Calculated properties

crystal  space group  functional  POP share of the total electron scattering rate at 600 K (pure crystal) [%]  n-type power factor anisotropy at 600 K (AMSET, best-axis peak over worst-axis value at the same doping)  maximum n-type power factor along the best axis at 600 K (AMSET) [μW/(cm K²)]  n-type electrical conductivity from AMSET at a carrier density of 10¹⁹ cm⁻³ and T = 600 K [S/cm]  μe (n = 10¹⁹ cm⁻³, 600 K, AMSET) [cm²/(V s)]
BiSiTe3  P-31m, #162  AMSET without the carriers' screening of phonons (r2SCAN's bands fitted to HSE06's, with spin-orbit coupling)  95  7.8  7.0  151  94